DFT (LDA) run on tantalum tungsten niobium phosphide TaWNb2P4 (space group Fmm2) finished: conventional cell volume = 482.5 Å³, number of atoms in the cell = 32, volume per atom = 15.08 Å³
hybrid DFT (HSE06) run on Ti-Cu-Zn compound Ti4CuZn (space group P4/mmm) finished: conventional cell volume (6 atoms) = 94.35 Å³
hybrid DFT (HSE06) run on B2CS (space group I-42d) finished: conventional cell volume (16 atoms) = 139.4 Å³, volume per atom = 8.710 Å³
DFT (PBEsol) run on Cr2NbMoN4 (space group P3m1) finished: conventional cell volume = 72.50 Å³, number of formula units Z = 1
rev-vdW-DF2 run on barium tin oxide BaSnO2 (space group Pmmn) finished: conventional cell volume = 191.9 Å³, number of atoms in the cell = 8
r2SCAN+D3(BJ)-ATM run on La8Sb3As2S3 (space group C2/m) finished: conventional cell volume (32 atoms) = 960.5 Å³
r2SCAN+D3(BJ)-ATM run on Ga2InB2As5 (space group Imm2) finished: conventional cell volume = 389.3 Å³, number of atoms in the cell = 20
DFT (PBEsol) run on lithium niobium oxide LiNbO3 (space group C2/c) finished: conventional cell volume = 477.2 Å³, number of atoms in the cell = 40
DFT (r2SCAN) run on W-Mo compound W3Mo (space group P4_2/mmc) finished: conventional cell volume = 128.6 Å³, number of formula units Z = 2
PET-MAD-S 1.6 (machine-learned potential) run on 312 MAX phase Ti3C2Ge finished: conventional cell volume = 148.2 Å³, number of formula units Z = 2
DFT (r2SCAN) run on Sc-Pd-Au-Al compound ScPdAuAl (space group F-43m) finished: conventional cell volume = 267.7 Å³, number of atoms in the cell = 16, volume per atom = 16.73 Å³
HSE06+D3(BJ) run on CuSiSO2 (space group Pmc2_1) (remark: doubtful) finished: conventional cell volume = 137.9 Å³, number of atoms in the cell = 10
r2SCAN+rVV10 run on barium strontium zinc germanide Ba2SrZn2Ge2 (space group R-3m) finished: conventional cell volume (hexagonal axes) = 663.0 Å³, number of formula units Z = 3, volume per atom = 31.57 Å³
r2SCAN+U run on chromium vanadium oxide Cr2VO6 (space group Cm) finished: conventional cell volume (36 atoms) = 349.2 Å³
WC run on ordered GaAs0.8Sb0.2 (space group R3m) finished: conventional cell volume (hexagonal axes, 30 atoms) = 733.3 Å³
SevenNet-0 (machine-learned potential) run on Ti-Ir compound Ti3Ir (space group Immm) finished: conventional cell volume (8 atoms) = 128.6 Å³
DFT (PBEsol) run on CsI (space group Fm-3m) finished: conventional cell volume = 447.0 Å³, number of atoms in the cell = 8, volume per atom = 55.88 Å³
r2SCAN+rVV10 run on Cu2ZnSnTe2Se2 (space group Fmm2) finished: conventional cell volume = 813.8 Å³, number of formula units Z = 4
Stillinger-Weber (force field) run on ZnCd5S4Te2 (space group Pmm2) finished: conventional cell volume = 320.7 Å³, number of atoms in the cell = 12
DFT (PBE) run on MgZnO2 (space group R-3m) finished: conventional cell volume (hexagonal axes) = 118.4 Å³, number of formula units Z = 3
DFT (r2SCAN) run on Rh-Pt-Ga compound Rh2PtGa (space group I4/mcm) finished: conventional cell volume = 227.4 Å³, number of atoms in the cell = 16
GFN1-xTB (tight binding) run on PdCu7 (space group Fm-3m) finished: conventional cell volume (Z = 4) = 445.6 Å³
DFT (PBEsol) run on Cs2H2FBr3 (space group Fmm2) finished: conventional cell volume = 998.4 Å³, number of formula units Z = 4
MS2 run on cubic AgCs2SbCl6 finished: conventional cell volume (Z = 4) = 1231 Å³